## HgZnS2 [P-4m2, no. 115]
DFT (r2SCAN) results
remark: signs depend on the cell's orientation
piezoelectric stress coefficient (e15): -0.65 C/m²
piezoelectric stress coefficient (e31): -0.28 C/m²